Computed values

1. Pd (palladium) (#225), (111) surface: the study of adsorption in BEEF-vdW (on RPBE's structures) BEEF-vdW error estimate for E_ads(H) 0.10 eV, BEEF-vdW error estimate for E_ads(S) 0.23 eV, spread of the difference between the H* and S* binding energies across the BEEF-vdW ensemble 0.15 eV